Simulation summary

K2CdTl3 in Cm by DFT-r2SCAN → electron occupation of the 3p subshell per potassium atom 6.0, normalized first moment of the occupied K 3p projected density of states about EF -15.30 eV, electron occupation of the 4d subshell per cadmium atom 10, normalized first moment of the occupied Cd 4d projected density of states about EF -9.14 eV, electron occupation of the 6s subshell per thallium atom 1.6, normalized first moment of the occupied Tl 6s projected density of states about EF -6.38 eV
Rh3IrZn4 in P4/mmm by DFT-r2SCAN → electron occupation of the 4d subshell per rhodium atom 8.7, normalized first moment of the occupied Rh 4d projected density of states about EF -1.91 eV, electron occupation of the 5d subshell per iridium atom 8.4, normalized first moment of the occupied Ir 5d projected density of states about EF -2.24 eV, electron occupation of the 3d subshell per zinc atom 10, normalized first moment of the occupied Zn 3d projected density of states about EF -6.71 eV